1. MnₓFe₁₋ₓSn₂ (x = 0.5) (I4/mcm), configurationally random alloy: r²SCAN average Mn–Mn nearest-neighbor distance 2.76 angstrom, mean nearest-neighbor Mn–Fe bond distance 2.72 angstrom, mean nearest-neighbor Mn–Sn bond distance 2.86 angstrom, average Fe–Fe nearest-neighbor distance 2.68 angstrom, mean nearest-neighbor Fe–Sn bond distance 2.83 angstrom
2. LaLuO3 (Ia-3), random alloy: r²SCAN mean nearest-neighbor La–O bond distance 2.42 angstrom, mean nearest-neighbor Lu–O bond distance 2.26 angstrom
3. CaVₓMo₁₋ₓO₃ (x = 0.75) (Pnma), configurationally random alloy: r2SCAN+U mean nearest-neighbor V–O bond distance 1.95 angstrom, mean nearest-neighbor Mo–O bond distance 1.98 angstrom
4. Fe3B0.75C0.25 (Pnma), random alloy: r²SCAN mean nearest-neighbor Fe–B bond distance 2.19 angstrom, mean nearest-neighbor Fe–C bond distance 2.17 angstrom
5. Pd0.254Au0.746 (Fm-3m), random alloy: r²SCAN average Pd–Pd nearest-neighbor distance 2.87 angstrom, mean nearest-neighbor Pd–Au bond distance 2.86 angstrom, average Au–Au nearest-neighbor distance 2.89 angstrom
6. Mo0.65Zr0.35S2 (R3m), random alloy: r2SCAN+rVV10 mean nearest-neighbor Mo–S bond distance 2.42 angstrom, mean nearest-neighbor Zr–S bond distance 2.55 angstrom
7. Si2.875Fe0.125N4 (P63/m), random alloy: r²SCAN mean nearest-neighbor Si–N bond distance 1.73 angstrom, mean nearest-neighbor Fe–N bond distance 1.85 angstrom
8. Sn0.857Pt0.143Se2 (P-3m1), random alloy: r2SCAN+rVV10 mean nearest-neighbor Sn–Se bond distance 2.71 angstrom, mean nearest-neighbor Pt–Se bond distance 2.52 angstrom